Calculated properties

Calculations on ZnIn9Bi2 (P4/mmm) with r2SCAN meta-GGA yield an interband contribution to ε_2 at 3 eV of 7.2 and an interband contribution to ε_2 at 5 eV of 2.0.